DFT results

SiTe₂ (P2₁/c) by r²SCAN+rVV10 => elastic constant C44 15.7 GPa, elastic constant C55 3.4 GPa, elastic constant C66 14.6 GPa, elastic constant C15 2.8 GPa, elastic constant C25 -2.3 GPa, elastic constant C35 -3.4 GPa
IrLa₂Ca (R3m), pressure: 2 GPa by HSE06 (remark: without LO-TO splitting) => highest Γ-point phonon frequency 142 cm-1
CuAu-ordered GaSb₀.₅As₀.₅ by r²SCAN+rVV10 with HSE06 band edges => p-type pinning level above the valence band edge -0.94 eV, n-type doping limit below the CBM -0.50 eV
MnCo₂Ge (Cmcm) by r²SCAN => B0 195 GPa
SrCoNiP2 (I-4m2), (100) surface, 7.6 Å film by LDA => electron work function 4.10 eV
ZnZr₂Sc (Cm) by r²SCAN => average volume per atom 21.0 Å³/atom
Mo₅W₂Ta (I4/mmm) by HSE06 => average DOS within approximately ±0.4 eV of the Fermi level 0.375 states/eV per atom
AlRhMo (I4mm) by WC => average DOS within approximately ±0.2 eV of the Fermi level 0.624 states/eV per atom, Fermi-surface average of vF 2.935 10⁵ m/s
wurtzite ZnO (P63mc), Na on Zn's site by HSE06 (remark: a level of Na_Zn may be missing) => net magnetic moment of the defect with charge -1 0 μB
Al₃InAsSb₃ (P3m1), with the lattice vectors of InGa₃AsSb₃ by GGA-PBEsol => softest optical mode frequency at q = 0 (negative if unstable) 30.09 cm-1
GeS (P2₁2₁2₁) by r²SCAN shifted to the HSE06 gap => refractive index na at 589 nm 3.41, refractive index along the b axis at 589 nm 3.50, index of refraction for c-polarized light (589 nm) 3.54; vs experiment: GeS (Pnma): refractive index = 3.48 (at 589 nm)
GaP(110) (F4̄3m) on top of AgAlS₂(110) (I4̄2d) by r²SCAN+rVV10 (remark: this method missed its lab check) => valence band offset of the film with respect to the substrate 0.83 eV, conduction band offset of the film with respect to the substrate 0.08 eV
CsErO2 (P63/mmc) by r²SCAN+rVV10 => calculated density 7.77 g/cm^3, E_compound − E_competing phases -40 meV atom⁻¹
La6P2NS3 (C2/m) by r²SCAN+rVV10 => E_f -2.10 eV per atom
Mg₆Y₅Ca (Immm) by r²SCAN => average volume per atom 28.3 Å³/atom
CdRbCl₃ (Pnma), In replacing Cd (InCd) by HSE06 => E(+1/−1) - E_VBM 3.65 eV, E_CBM - E(+1/−1) 1.47 eV